Simulation summary

AgPN<sub>2</sub> in I-42d | BLYP | unit cell volume (16 atoms) 186.3 Å³
CsCd<sub>2</sub>As<sub>2</sub> in I4/mmm | DFT (PBEsol) | unit cell volume (10 atoms) 276.6 Å³
Sn<sub>3</sub>Si<sub>2</sub>Ge in Cm | DFT-LDA | unit cell volume (12 atoms) 313.6 Å³ | volume per atom 26.13 Å³
Al<sub>5</sub>P<sub>4</sub>As in I-4m2 | MS-B86bl | unit cell volume 426.8 Å³ | number of formula units Z 2
Ga2AlTe4 in Fmm2 | DFT (PBEsol) | unit cell volume (28 atoms) 858.3 Å³
Mg<sub>4</sub>HgSe<sub>2</sub>Te<sub>3</sub> in Imm2 | HSEsol | unit cell volume 603.1 Å³ | number of formula units Z 2
SrNi<sub>2</sub>As<sub>2</sub> in I4/mmm | PET-OMat-S (machine-learned potential) | unit cell volume 179.4 Å³ | number of formula units Z 2
Hf<sub>5</sub>In<sub>2</sub>N<sub>3</sub> in R-3m | N12 | unit cell volume (hexagonal axes, Z = 3) 457.0 Å³